According to HSE06+SOC, hole carriers in MgO (Fm-3m, #225) has a Seebeck coefficient (1e+18 cm⁻³ doping, 900 K) of 846 uV/K, a Seebeck coefficient (1e+19 cm⁻³ doping, 900 K) of 648 uV/K, a Seebeck coefficient (1e+20 cm⁻³ doping, 900 K) of 450 uV/K and a Seebeck coefficient (1e+21 cm⁻³ doping, 900 K) of 257 uV/K.
At the HSE06+SOC level, holes in Sr2La2MgTi3O12 (P1) shows a Seebeck coefficient (1e+18 cm⁻³ doping, 900 K) of 810 uV/K, a Seebeck coefficient (1e+19 cm⁻³ doping, 900 K) of 612 uV/K, a Seebeck coefficient (1e+20 cm⁻³ doping, 900 K) of 414 uV/K and a Seebeck coefficient (1e+21 cm⁻³ doping, 900 K) of 224 uV/K.
At the HSE06+SOC level, electrons as charge carriers in Ca3Ga2O6 (I4/mmm, #139) shows a Seebeck coefficient (1e+18 cm⁻³ doping, 900 K) of -546 uV/K, a Seebeck coefficient (1e+19 cm⁻³ doping, 900 K) of -349 uV/K and a Seebeck coefficient (1e+20 cm⁻³ doping, 900 K) of -167 uV/K.
According to r2SCAN+SOC, electrons as charge carriers in BaHf2Mg2O7 (I4/mmm, #139) has a Seebeck coefficient (1e+18 cm⁻³ doping, 900 K) of -681 uV/K, a Seebeck coefficient (1e+19 cm⁻³ doping, 900 K) of -483 uV/K, a Seebeck coefficient (1e+20 cm⁻³ doping, 900 K) of -289 uV/K and a Seebeck coefficient (1e+21 cm⁻³ doping, 900 K) of -131 uV/K.
At the r2SCAN+SOC level, holes in Cu2HgSnTeSe3 (Cm) (remark: The undoped crystal's own electrons and holes change the coefficient by 10 μV/K or more up to 10²⁰ per cm³ at 300 K, up to 10²⁰ at 600 K and up to 10²⁰ at 900 K, and the second set's often at heavier doping and lower temperature too. Those values, of which some even have their sign reversed, hang on the overlap, and on giving electrons and holes the same relaxation time. r2SCAN can close a real gap) shows a Seebeck coefficient (1e+18 cm⁻³ doping, 900 K) of -44 uV/K, a Seebeck coefficient (1e+19 cm⁻³ doping, 900 K) of -35 uV/K, a Seebeck coefficient (1e+20 cm⁻³ doping, 900 K) of 60 uV/K and a Seebeck coefficient (1e+21 cm⁻³ doping, 900 K) of 131 uV/K.
At the HSE06+SOC level, electrons as charge carriers in BaO2Pt (Cmcm, #63) shows a Seebeck coefficient (1e+18 cm⁻³ doping, 900 K) of -581 uV/K, a Seebeck coefficient (1e+19 cm⁻³ doping, 900 K) of -384 uV/K, a Seebeck coefficient (1e+20 cm⁻³ doping, 900 K) of -196 uV/K and a Seebeck coefficient (1e+21 cm⁻³ doping, 900 K) of -70 uV/K.
According to r2SCAN+SOC, electrons in Sm2(CN2)3 (C2/m) has a Seebeck coefficient (1e+18 cm⁻³ doping, 900 K) of -693 uV/K, a Seebeck coefficient (1e+19 cm⁻³ doping, 900 K) of -495 uV/K, a Seebeck coefficient (1e+20 cm⁻³ doping, 900 K) of -296 uV/K and a Seebeck coefficient (1e+21 cm⁻³ doping, 900 K) of -101 uV/K.
At the HSE06+SOC level, electrons as charge carriers in AlO4P (I-4, #82) shows a Seebeck coefficient (1e+18 cm⁻³ doping, 900 K) of -562 uV/K, a Seebeck coefficient (1e+19 cm⁻³ doping, 900 K) of -365 uV/K and a Seebeck coefficient (1e+20 cm⁻³ doping, 900 K) of -178 uV/K.
According to HSE06+SOC, electrons as charge carriers in Hg2S3Zn (Cmc2_1, #36) has a Seebeck coefficient (1e+18 cm⁻³ doping, 900 K) of -374 uV/K, a Seebeck coefficient (1e+19 cm⁻³ doping, 900 K) of -189 uV/K and a Seebeck coefficient (1e+20 cm⁻³ doping, 900 K) of -66 uV/K.
According to r2SCAN+SOC, electrons in Ca3V2O8 (C2/m) has a Seebeck coefficient (1e+18 cm⁻³ doping, 900 K) of -804 uV/K, a Seebeck coefficient (1e+19 cm⁻³ doping, 900 K) of -606 uV/K, a Seebeck coefficient (1e+20 cm⁻³ doping, 900 K) of -408 uV/K and a Seebeck coefficient (1e+21 cm⁻³ doping, 900 K) of -213 uV/K.
At the r2SCAN+SOC level, hole carriers in InScSe3 (Cmc2_1, #36) (remark: The undoped crystal's own electrons and holes change the coefficient by 10 μV/K or more up to 10¹⁹ per cm³ at 900 K, and the second set's often at heavier doping and lower temperature too. Those values hang on the gap, and on giving electrons and holes the same relaxation time. r2SCAN usually makes a gap too narrow. HSE06 gives these bands a gap of 1.29 eV) shows a Seebeck coefficient (1e+18 cm⁻³ doping, 900 K) of 195 uV/K, a Seebeck coefficient (1e+19 cm⁻³ doping, 900 K) of 419 uV/K, a Seebeck coefficient (1e+20 cm⁻³ doping, 900 K) of 240 uV/K and a Seebeck coefficient (1e+21 cm⁻³ doping, 900 K) of 96 uV/K.
At the HSE level, hole carriers in half-Heusler BiNdPd shows a Seebeck coefficient (1e+18 cm⁻³ doping, 900 K) of 52 uV/K, a Seebeck coefficient (1e+19 cm⁻³ doping, 900 K) of 132 uV/K and a Seebeck coefficient (1e+20 cm⁻³ doping, 900 K) of 167 uV/K.
At the HSE06+SOC level, electrons as charge carriers in Al7S10 (R32, #155) shows a Seebeck coefficient (1e+18 cm⁻³ doping, 900 K) of -679 uV/K, a Seebeck coefficient (1e+19 cm⁻³ doping, 900 K) of -480 uV/K, a Seebeck coefficient (1e+20 cm⁻³ doping, 900 K) of -282 uV/K and a Seebeck coefficient (1e+21 cm⁻³ doping, 900 K) of -89 uV/K.